GW (G0W0 from PBE) predicts that L12 TiAl3 in Pm-3m (-0.5% uniaxial strain along [110]) has a theoretical band gap of 0.0 eV. Experimentally, unstrained TiAl3 (phase not stated) has a band gap of 0 eV (metallic, no gap).
DFT-r2SCAN gives Li₃ScAs₂ in P3̄m1 a theoretical band gap of 0.0 eV.